Calculated properties

| Formula | Space group | Functional | Remark | Result |
|---|---|---|---|---|
| Fe6Ga2B | P-62m | r2SCAN+DMFT at 600 K with a fixed double counting | - | visible light transmittance of a 10 nm metal film (DMFT) 26 %; band gap in the paramagnetic state (DMFT optics) 0.0 eV; optical spectral weight ratio SW_DMFT/SW_band (0.5 eV cutoff) 71 %; DMFT-calculated linear absorption coefficient for 5000 nm light 27.2 per μm; DMFT reflectance at 5000 nm 83 %; α_sol (flat surface, DMFT) 41.7 % |
| Pt₂PdNb | Pmmn | DFT-r2SCAN | - | cell volume per atom 15.5 Å³ per atom |
| ordered CuIn₀.₅Al₀.₅Se₀.₅S₁.₅ | P1 | DFT-r2SCAN | signs depend on the cell's orientation | linear EO (Pockels) coefficient r12 0.31 pm/V; linear EO (Pockels) coefficient r11 0.30 pm/V; linear EO (Pockels) coefficient r53 0.17 pm/V; linear EO (Pockels) coefficient r31 0.12 pm/V; linear EO (Pockels) coefficient r62 0.11 pm/V; linear EO (Pockels) coefficient r21 -0.01 pm/V |
| Zn₇Au₄Sr₃ | C2/m | DFT-r2SCAN | - | reflectivity (450 nm) 65 %; reflectivity (550 nm) 65 %; reflectivity (633 nm) 69 %; reflectivity (650 nm) 70 % |